Computed values

Within r²SCAN, Ge₈Sr(011̄3) surface (space group P3̄m1, trigonal) is found to have a γ_surf of 0.9 J/m^2.
RbHgPd2F8 (space group P-1) was studied in r²SCAN, where its mean Bader charge on rubidium atoms equals 0.93 e, its mean Bader charge on mercury atoms equals 1.37 e, its mean Bader charge on palladium atoms equals 1.38 e and its mean Bader charge on fluorine atoms equals -0.63 e.
Within r2SCAN+rVV10, C₁₈H₁₀N₄O₄Zn (space group P1̄, triclinic) is found to have a Zn-site V_zz of 3.46 ×10²¹ V/m², a zinc electric field gradient (EFG) asymmetry parameter of 0.22, a size of the Zn NMR quadrupolar coupling C_Q of 10.2 MHz and a max. NQR freq. (Zn) of 3.04 MHz.
The V(Sr)⁰ defect in Ag₂Ca₄Sr (space group P2₁/m, monoclinic) (supercell of 28 atoms) was studied in PBEsol, where its DOS within ~0.4 eV of E_F equals 0.854 states/eV per atom.
AgBr₇ (space group P1̄, triclinic) was studied in r2SCAN+rVV10, where its effective hole mass 7° away from the [110] direction equals 1.6 m₀, its effective hole mass 17° away from the [11̄1̄] direction equals 2.6 m₀ and its effective hole mass 15° away from the [11̄1] direction equals 5.2 m₀.
Au₂Mg₅Pt (space group Pbam, orthorhombic) was studied in r²SCAN, where its 450 nm reflectance equals 72 %, its 550 nm reflectance equals 80 %, its 633 nm reflectance equals 81 % and its 650 nm reflectance equals 81 %.
RuTe₂Ti₆ (space group P6̄2m, hexagonal) was studied in r²SCAN, where its shortest Ti–Ru bond length equals 2.50 Å and its shortest Ti–Te bond length equals 2.81 Å.
Within r²SCAN, ordered Mg₀.₅Zn₀.₅Zr (space group P4mm, tetragonal) is found to have a Zr 4d electron count per atom (filled states) of 3.3, an occupied Zr 4d band centre relative to E_F of -1.49 eV, a Zn 3d electron count per atom (filled states) of 10 and an occupied Zn 3d band centre relative to E_F of -7.48 eV.